Compound & Space group & Case & Method & Remark & Result & measured \\
\hline
Ag3Y6Al2In & Immm & - & hybrid DFT (HSE06) & - & calculated band gap 0.0 eV & - \\
Lu$_2$ZnS$_4$ & R$\bar{3}$m & - & DFT (r2SCAN) & - & calculated band gap 1.5 eV & Lu2ZnS4 (olivine type, Pnma): band gap 3.7 eV \\
Ca$_2$Pt$_2$Sn & C2/c & - & DFT (r2SCAN) & - & elastic constant (C11) 144 GPa; elastic constant (C12) 57.3 GPa; elastic constant (C13) 64.2 GPa; elastic constant (C22) 110 GPa; elastic constant (C23) 57.3 GPa; elastic constant (C33) 123 GPa & - \\
MgAg$_5$In$_2$ & I4/mmm & - & DFT (r2SCAN) & - & interband ε2 (3 eV) 7.9; interband ε2 (5 eV) 2.8 & - \\
scandium aluminate perovskite & - & Cl$_{\mathrm{O}}$, site 4c at 0.46 0.25 0.62, in the growth that favours it most & r2SCAN with HSE06 band edges & further charges may be stable & formation energy with Fermi level at valence band top (charge 0) 4.85 eV & - \\
Zr$_2$Rh$_5$Sb & Pbam & - & DFT (r2SCAN) & - & states at the Fermi level 0.046 per eV per atom & - \\
Cs$_5$ThSe$_4$ & C2/m & - & r2SCAN+rVV10 & - & net spin moment (with spin-orbit coupling) 0.76 μB per formula unit & - \\
ZrOsSi & Pnma & - & r2SCAN with spin–orbit coupling & The undoped crystal's own electrons and holes change the coefficient by 10 μV/K or more up to 10²⁰ per cm³ at 300 K, up to 10²¹ at 600 K and up to 10²¹ at 900 K, and the second set's often at heavier doping and lower temperature too. Those values, of which some even have their sign reversed, hang on the overlap, and on giving electrons and holes the same relaxation time. HSE06 gives these bands a gap of 0.02 eV & undoped conductivity over relaxation time (300 K) 17 ×10¹⁸ per Ω m s; undoped conductivity over relaxation time (600 K) 25 ×10¹⁸ per Ω m s; undoped conductivity over relaxation time (900 K) 36 ×10¹⁸ per Ω m s & - \\
Zr$_4$SiTe$_2$ & I4/mcm & - & DFT (r2SCAN) & - & calculated band gap 0.0 eV & - \\
BaSrO2 & R-3m & - & an optimally tuned hybrid (PBE-based) & - & tuned share of exact exchange at short range 25.0 %; spread of the Wannier function that it's tuned on 1.51 Å² & - \\
Ba$_2$Pd$_3$GaSn$_4$ & P$\bar{4}$m2 & - & DFT (r2SCAN) & - & states at Fermi level with spin-orbit coupling 0.43 per eV per atom & - \\
high-pressure orthorhombic iron tetraphosphide & - & mobile electrons & r2SCAN with spin–orbit coupling & The undoped crystal's own electrons and holes change the coefficient by 10 μV/K or more up to 10¹⁸ per cm³ at 900 K, and the second set's often at heavier doping and lower temperature too. Those values hang on the gap, and on giving electrons and holes the same relaxation time. r2SCAN usually makes a gap too narrow. HSE06 gives these bands a gap of 1.81 eV & Seebeck coefficient at 300 K (doping 1e+18 per cm³) -540 μV/K; Seebeck coefficient at 300 K (doping 1e+19 per cm³) -347 μV/K; Seebeck coefficient at 300 K (doping 1e+20 per cm³) -186 μV/K; Seebeck coefficient at 300 K (doping 1e+21 per cm³) -87 μV/K & - \\
W$_3$O$_7$(PO$_4$) & P2$_1$2$_1$2$_1$ & - & hybrid DFT (HSE06) & - & calculated band gap 0.0 eV & - \\
TlNdAg$_2$S$_3$ & Pnma & - & DFT (r2SCAN) & - & electrons per atom (filled shells, S 3p) 4.8; band centre from the valence band top (filled shells, S 3p) -2.49 eV & - \\
Cu$_2$Cd Laves phase & P6$_3$/mmc & - & DFT (r2SCAN) & - & phonon energy below which half of the resistivity at 77 K lies 11 meV & - \\
Sc$_3$Ir$_2$Cu & P4/mmm & - & PET-OMAD-S (machine-learned potential) & - & lowest optical phonon at the zone centre (negative if imaginary) 79.54 cm⁻¹ & - \\
orthorhombic Si$_2$CN$_4$(100) covered by orthorhombic silver metagermanate (001) & - & - & r2SCAN+rVV10 with HSE06 band edges & - & valence offset (film less substrate) 0.22 eV; conduction offset (film less substrate) -4.31 eV & - \\
CaNF & C2/m & - & DFT (r2SCAN) & - & largest atomic moment 0.28 μB; magnetisation 0.00 T; lead of parallel spins over the best other order -93 meV per magnetic atom & - \\
CrRhNi2 & F222 & - & LAK & - & density of states within about 0.4 eV of the Fermi level 0.978 states/eV per atom; spin polarisation near the Fermi level -27.28 %; largest spin moment on one atom 3.049 μB & - \\
Ag2MgSiSe3S & Cm & - & DFT (r2SCAN) & - & electron Frohlich coupling 0.451; electron polaron binding 15 meV; electron polaron mass 0.21 m_e; hole Frohlich coupling 1.06; hole polaron binding 36 meV; hole polaron mass 1.2 m_e & - \\
WPt$_4$Al$_3$ & P4/mmm & - & DFT (r2SCAN) & - & density of states within about 0.2 eV of the Fermi level 0.501 states/eV per atom & - \\
YMnCuAs2 & I-4m2 & - & hybrid DFT (HSE06) & not the ground state; doubtful: it includes the strain energy of another functional's geometry & formation energy -0.7 eV/atom & - \\
MgTe & F-43m & (110) surface & HSE06, as a correction to r2SCAN+rVV10 & - & surface ionisation energy by HSE06 6.35 eV; surface electron affinity by HSE06 3.02 eV & - \\
Cs$_2$Ga$_2$Sb$_2$O$_7$ & P$\bar{3}$m1 & - & DFT (r2SCAN) & - & distance to the next valence band 0.00 eV & - \\
DyPdSb & P63mc & - & DFT (r2SCAN) & 4f levels left out & calculated band gap 0.0 eV & - \\
NaSrCdBi & F$\bar{4}$3m & - & hybrid DFT (HSE06) & doubtful: the gap is so narrow that the bands may be crossed or inverted & calculated band gap 0.1 eV & - \\
AgBi$_2$O$_4$ & P4/ncc & - & DFT (r2SCAN) & - & bulk modulus 43 GPa & - \\
Rb$_2$ScInO$_4$ & P$\bar{3}$m1 & - & DFT (r2SCAN) & - & hole mass (in the ab plane) 3.0 m_e; hole mass (along c) 36 m_e & - \\
CrSn$_3$Se$_6$ & R3 & - & r2SCAN+rVV10 & - & field gradient Vzz (Cr) -0.70 ×10²¹ V/m²; field gradient's asymmetry (Cr) 0.00; quadrupole coupling size (Cr) 2.54 MHz; highest NQR line (Cr) 1.27 MHz & - \\
Ta$_4$W$_3$Rh & Pmmm & - & DFT (r2SCAN) & - & electrons per atom (filled shells, Ta 5d) 3.9; band centre from the Fermi level (filled shells, Ta 5d) -2.61 eV; electrons per atom (filled shells, W 5d) 5.1; band centre from the Fermi level (filled shells, W 5d) -2.30 eV; electrons per atom (filled shells, Rh 4d) 8.2; band centre from the Fermi level (filled shells, Rh 4d) -3.62 eV & - \\
TaTiRu$_4$Rh$_2$Al$_4$ & I4mm & - & DFT-LDA & - & density of states within about 0.4 eV of the Fermi level 0.352 states/eV per atom & - \\
Ga$_2$GeS & I$\bar{4}$2d & mobile electrons & r2SCAN with spin–orbit coupling & - & Seebeck coefficient at 900 K (doping 1e+18 per cm³) -409 μV/K; Seebeck coefficient at 900 K (doping 1e+19 per cm³) -249 μV/K; Seebeck coefficient at 900 K (doping 1e+20 per cm³) -183 μV/K & - \\